DFT results

According to r2SCAN shifted to the HSE06 gap, MgH2Se2O8 [P2_1/c, no. 14] has a refractive index at 589 nm (at 5° from c) of 1.64, a refractive index at 589 nm (along b) of 1.65 and a refractive index at 589 nm (nearly perpendicular to the bc plane) of 1.68. According to r2SCAN+rVV10 shifted to the HSE06 gap, SrYAuTe2S [Cmcm, no. 63] has a refractive index at 589 nm (along a) of 3.48, a refractive index at 589 nm (along b) of 3.55 and a refractive index at 589 nm (along c) of 3.24. According to r2SCAN+rVV10 shifted to the HSE06 gap, tantalum niobium sulfide (TaNbS4) [Pm, no. 6] has a refractive index at 589 nm (nearly perpendicular to the ab plane) of 2.50, a refractive index at 589 nm (at 4° from a) of 2.88 and a refractive index at 589 nm (along b) of 3.11. At the r2SCAN+rVV10 shifted to the HSE06 gap level, AsF5 [I4/m] shows a refractive index at 589 nm (across c) of 1.48 and a refractive index at 589 nm (along c) of 1.47. According to r2SCAN shifted to the HSE06 gap, sodium lead chloride (Na4PbCl6) [Cmcm, no. 63] has a refractive index at 589 nm (along a) of 1.83, a refractive index at 589 nm (along b) of 1.79 and a refractive index at 589 nm (along c) of 1.77. At the r2SCAN shifted to the HSE06 gap level, rubidium neodymium oxide (RbNdO2) [R-3m, no. 166] shows a refractive index at 589 nm (across c) of 1.92 and a refractive index at 589 nm (along c) of 1.83. According to r2SCAN+rVV10 shifted to the HSE06 gap, cesium copper thorium selenide (CsCuThSe3) [Cmcm, no. 63] has a refractive index at 589 nm (along a) of 2.63, a refractive index at 589 nm (along b) of 2.38 and a refractive index at 589 nm (along c) of 2.66. At the r2SCAN shifted to the HSE06 gap level, calcium chromium nitride (Ca5CrN5) [Pbcm, no. 57] shows a refractive index at 589 nm (along a) of 1.98, a refractive index at 589 nm (along b) of 2.26 and a refractive index at 589 nm (along c) of 1.86. According to r2SCAN+rVV10 shifted to the HSE06 gap, C10H18N8NiO2 [P-1] has a refractive index at 589 nm (at 28° from c) of 1.58, a refractive index at 589 nm (at 19° from b) of 1.92 and a refractive index at 589 nm (at 40° from a) of 2.11. At the r2SCAN shifted to the HSE06 gap level, barium calcium tin oxide (BaCaSn2O6) [Pmn2_1, no. 31] shows a refractive index at 589 nm (along a) of 2.01, a refractive index at 589 nm (along b) of 2.02 and a refractive index at 589 nm (along c) of 2.02. According to r2SCAN shifted to the HSE06 gap + spin-orbit coupling, lithium lead yttrium fluoride (LiPbYF6) [P-31c, no. 163] has a refractive index at 589 nm (across c) of 1.60 and a refractive index at 589 nm (along c) of 1.59. At the r2SCAN+rVV10 shifted to the HSE06 gap level, sodium silver tin chloride (NaAgSnCl6) [P-31c, no. 163] shows a refractive index at 589 nm (across c) of 1.95 and a refractive index at 589 nm (along c) of 1.97.